First-principles data

Ac2Zr2O7 [Fd-3m]
functional: r²SCAN
one-dimensional r.m.s. amplitude of vibration of actinium atoms at 0 K: 0.031 Å
one-dimensional r.m.s. amplitude of vibration of zirconium atoms at 0 K: 0.033 Å
one-dimensional r.m.s. amplitude of vibration of oxygen atoms at 0 K: 0.058 Å

monoclinic Ru$_{3}$BiSb$_{5}$ [P2$_{1}$]
functional: r2SCAN+rVV10
atomic volume: 21.7 Å³/atom

hexagonal K$_{3}$Ta$_{3}$Si$_{2}$O$_{13}$ [P-62m]
functional: r²SCAN
Ta-site V$_{zz}$: -14.9 ×10²¹ V/m²
EFG asymmetry parameter η at the Ta site: 0.07
magnitude of C$_{Q}$(Ta): 1145 MHz
highest Ta NQR frequency: 245 MHz
Si-site V$_{zz}$: 2.79 ×10²¹ V/m²
EFG asymmetry parameter η at the Si site: 0.00

monoclinic RhZn$_{2}$Ge$_{2}$ [C2/m]
functional: r²SCAN
average Rh Bader charge: -0.75 e
average Zn Bader charge: 0.39 e
average Ge Bader charge: -0.01 e